DFT results

1. monoclinic caesium lithium sulphate: DFT (r2SCAN) b-axis hole effective mass 7.7 mₑ, m_h at 2° to [001] 25 mₑ, hole effective mass m_h* at 2° from the (100) normal 32 mₑ
2. Nb3SeIBr3Cl3 (P3m1): r2SCAN+rVV10 m_h* (ab plane) 7.7 mₑ, effective mass of holes in the c direction 8.6 mₑ
3. Cl₅Nd₃S₂ (P2₁/c): r2SCAN+rVV10 m_h at 2° to [001] 5.3 mₑ, b-axis hole effective mass 7.0 mₑ, hole effective mass m_h* at 2° from the (100) normal 17 mₑ
4. FNa₂O₂Ti (C2/m): r2SCAN+U b-axis hole effective mass 3.7 mₑ, hole effective mass along a 16 mₑ
5. strontium thiogallate (I422): DFT (r2SCAN) m_h* (ab plane) 0.87 mₑ, effective mass of holes in the c direction 1.3 mₑ
6. AgF₄Y (P4/mmm): DFT (r2SCAN) m_h* (ab plane) 27 mₑ, effective mass of holes in the c direction 7.3 mₑ
7. ReTe2 (P-1): r2SCAN+rVV10 m_h* at 14° from [01−1] 0.41 mₑ, m_h at 14° to [100] 0.84 mₑ, m_h* at 24° from [1−1−1] 1.4 mₑ
8. O₄VZr (I4₁md): r2SCAN+U m_h* (ab plane) 2.0 mₑ, effective mass of holes in the c direction 3.0 mₑ